Calculated properties

MACE-MPA-0 (machine-learned potential) gives rhombohedral LiAlPI [R3m] a cell volume V (hexagonal axes) of 317.5 Å³ and a number of atoms in the cell of 12.
vdW-DF3-opt2 predicts that tetragonal ScPd5Al4 [P4/mmm] has a unit cell volume (10 atoms) of 149.5 Å³.
PET-OMat-S (machine-learned potential) gives rhombohedral Hg5Cd2Te7 [R-3m] a cell volume V (hexagonal axes) of 1220 Å³ and a number of formula units Z of 3.
r²SCAN+rVV10 gives Cs2TlI3 [Immm] a volume of the conventional unit cell (Z = 2) of 615.4 Å³.
DFT (r2SCAN) gives tetragonal KMgAl2P3 [P4_2/mmc] a cell volume (Z = 2) of 328.2 Å³.
r²SCAN+rVV10 predicts that C7H14ClN10O6Pr [P-1] has a cell volume of 743.3 Å³ and a number of formula units Z of 2.
DFT (r2SCAN) gives orthorhombic Eu2Pd2Cd [Immm] a unit cell volume of 239.0 Å³, a number of formula units Z of 2 and a volume per atom of 23.90 Å³.
DFT (r2SCAN) gives monoclinic PbSbTe3 [Cm] a unit-cell volume of 342.8 Å³, a number of atoms in the cell of 10 and a volume per atom of 34.28 Å³.
DFT (r2SCAN) predicts that monoclinic K2NaFeO3 [C2/m] has a unit cell volume (Z = 4) of 450.8 Å³.
N12 gives monoclinic La4PAsSb2 [P2/m] a unit cell volume of 242.1 Å³ and a number of formula units Z of 1.
SevenNet-l3i5 (machine-learned potential) gives Ag2Cu7Sn2Bi [P3m1] (remark: doubtful: it relaxed to a cell whose proportions differ from the given one's by over 8%) a unit cell volume (12 atoms) of 198.3 Å³ and a volume per atom of 16.52 Å³.
DFT (LDA) gives gray tin (tin) a unit cell volume (8 atoms) of 274.0 Å³.
DFT-PBE predicts that monoclinic CoCu [C2/m] has a conventional cell volume (Z = 4) of 91.68 Å³ and a volume per atom of 11.46 Å³.
DFT-PBEsol gives monoclinic In4GaAs2N3 [C2/m] a unit cell volume of 328.8 Å³ and a number of formula units Z of 2.
DFT (r2SCAN) gives rhombohedral LuZn8Co15S32 [R-3m] a cell volume (hexagonal axes, 168 atoms) of 2701 Å³ and a volume per atom of 16.08 Å³.
DFT-PBEsol predicts that TaNbC [Pnma] has a unit cell volume (12 atoms) of 163.9 Å³.
DFT (r2SCAN) predicts that trigonal MgCd3Te4 [P3m1] has a volume of the unit cell (8 atoms) of 279.4 Å³.
DFT (LDA) gives KScTe2 [P63/mmc] a volume of the unit cell (8 atoms) of 241.3 Å³ and a volume per atom of 30.16 Å³.
PBE+D3(BJ) predicts that orthorhombic Al4Sb3Bi [Pmm2] has a cell volume V (8 atoms) of 238.9 Å³ and a volume per atom of 29.86 Å³.
r²SCAN+U predicts that trigonal ZnMnO2 [P3m1] has a cell volume of 100.3 Å³ and a number of formula units Z of 2.
DFT-PBE gives rhombohedral KH3F4 [R-3c] a unit cell volume (hexagonal axes) of 622.2 Å³ and a number of formula units Z of 6.
r²SCAN+rVV10 gives triclinic Ag24OsP7Te32 [P1] a unit cell volume of 1846 Å³, a number of formula units Z of 1 and a volume per atom of 28.84 Å³.
DFT (r2SCAN) gives ScGeS [P4/nmm] a conventional cell volume of 109.0 Å³ and a number of formula units Z of 2.
DFT (r2SCAN) gives tetragonal germanium arsenide a volume of the unit cell (4 atoms) of 81.52 Å³.